{"compound": "PtAg3", "space_group": "Pm-3m", "method": "WC", "volume of the unit cell [Å³]": 65.41, "number of formula units Z": 1}
{"compound": "hexagonal WSi2", "space_group": "P6_222, No. 180", "method": "r²SCAN", "cell volume V (9 atoms) [Å³]": 120.2}
{"compound": "HfScNb2", "space_group": "Cmm2, No. 35", "method": "r²SCAN", "conventional cell volume (8 atoms) [Å³]": 163.8}
{"compound": "Li2SrSe2", "space_group": "P-3m1, No. 164", "method": "mBEEF", "conventional cell volume [Å³]": 115.6, "number of formula units Z": 1, "volume per atom [Å³]": 23.12}
{"compound": "LiSrSeBr", "space_group": "R-3m, No. 166", "method": "r2SCAN+rVV10", "unit cell volume (hexagonal axes, Z = 6) [Å³]": 667.7}
{"compound": "Ca23HfSn4O32", "space_group": "Amm2, No. 38", "method": "r2SCANh", "cell volume [Å³]": 1722, "number of atoms in the cell": 120, "volume per atom [Å³]": 14.35}
{"compound": "Sr2HfTiO6", "space_group": "Amm2, No. 38", "method": "GGA-PBEsol", "cell volume [Å³]": 258.9, "number of atoms in the cell": 20}
{"compound": "Ag2CdTiTe4", "space_group": "I-42m, No. 121", "method": "HSE", "volume of the conventional unit cell [Å³]": 522.8, "number of formula units Z": 2}
{"compound": "SnPtS4", "space_group": "C2/m, No. 12", "method": "r2SCAN+rVV10", "unit cell volume [Å³]": 251.3, "number of atoms in the cell": 12, "volume per atom [Å³]": 20.94}
{"compound": "Na2ScFeO4", "space_group": "P2/m, No. 10", "method": "MACE-MPA-0 (machine-learned potential)", "unit cell volume (8 atoms) [Å³]": 92.26}
{"compound": "K2Sr2Ge2O7", "space_group": "P-3, No. 147", "method": "mBEEF", "cell volume (13 atoms) [Å³]": 238.7}
{"compound": "Sr3Pd2Sb4", "space_group": "C2/m, No. 12", "method": "r2SCAN+rVV10", "unit cell volume [Å³]": 510.7, "number of atoms in the cell": 18}
{"compound": "BaBi2Ni2O7", "space_group": "R32, No. 155", "method": "PBE+U", "cell volume V (hexagonal axes, Z = 3) [Å³]": 681.1, "volume per atom [Å³]": 18.92}
{"compound": "La2Pd2Ag", "space_group": "Cmmm, No. 65", "method": "GGA-PBEsol", "volume of the unit cell (10 atoms) [Å³]": 235.3}
{"compound": "BiMoN3", "space_group": "Pmc2_1, No. 26", "method": "r2SCANh", "unit-cell volume (Z = 2) [Å³]": 141.9}
{"compound": "Zr2TaRu6Sn3", "space_group": "Cmmm, No. 65", "method": "HSE12s", "unit cell volume [Å³]": 391.8, "number of atoms in the cell": 24}